r2SCAN+D4 run on trichloroisocyanuric acid (P1) finished: net moment = 0.0 μB per atom
r2SCAN run on Na6UMg2P (Pmmn) (remark: the magnetic order is undecided) finished: net moment = 0.3 μB per atom
r2SCAN run on BiTlRh2 (P-6m2) finished: net moment = 0.0 μB per atom
r2SCAN run on ScB2C2 (Pmc2_1) finished: net moment = 0.0 μB per atom
r2SCAN+rVV10 run on GeNBr (C2) finished: net moment = 0.0 μB per atom
r2SCAN run on Sn12As2P7 (P3m1) finished: net moment = 0.0 μB per atom
r2SCAN run on MgLu2Se4 (Cmmm) finished: net moment = 0.0 μB per atom
r2SCAN run on InNi3H (Pm-3m) finished: net moment = 0.0 μB per atom
optB86b-vdW run on Ba4P2I (R-3m) finished: net moment = 0.0 μB per atom
r2SCAN run on InPd4Tb3 (Im-3m) (remark: 4f moments left out) finished: net moment = 0.0 μB per atom
PBE run on Nb3Ti3Sb2 (R32) finished: net moment = 0.0 μB per atom
LDA run on GaSr (Pm-3m) finished: net moment = 0.0 μB per atom